1. Mg2CaSrCu2Si2N6 [No. 5]: PBEsol electron effective mass m* 0.42 m₀
2. C11H10BrN3O [No. 2]: r²SCAN+rVV10 elastic stiffness constant C11 21.8 GPa, elastic stiffness constant C12 13.5 GPa, elastic stiffness constant C13 14.7 GPa, elastic stiffness constant C22 20.1 GPa, elastic stiffness constant C23 11.0 GPa, elastic stiffness constant C33 16.4 GPa
3. Co2MnCr [No. 123]: r²SCAN DOS(EF) 0.67 per eV per atom
4. LuC [Fm-3m], wavelength: 633, thickness: 10: r²SCAN minimum plasma energy over polarizations 7.18 eV, ratio of the second-largest to the largest principal plasma energy 1, optical transmission window width above the lowest-energy plasmon 0.00 eV, reflectance (633 nm) 79 %, Q_LSP (−ε′/ε″) at 633 nm 2.18, L* 89
5. triclinic HfZrO4(110) [baddeleyite (110)] with a cubic KCl(100) overlayer: r²SCAN+rVV10 ideal work of separation 0.769 J m-2, minimum distance across the interface d_min 2.47 Å, interfacial dipole -1.07 eV
6. V4Pd3Te16 [No. 12]: r²SCAN+rVV10 DOS(EF) 0.38 per eV per atom
7. CoYGeH [No. 129]: r²SCAN (remark: The state that began with all its spins parallel has lost its moments, and lies 8.0 meV per spin above this order in r2SCAN, which is far less than parallel spins do in the model. So its spins don't follow the model, and none of these values can be relied on) mean local plus induced spin moment per Co atom 0.64 μB
8. Bi2AsS2 [C2/m], (20-3) surface, ending in S over S and As, from the bulk band edges: r²SCAN+rVV10 VBM depth below vacuum 5.21 eV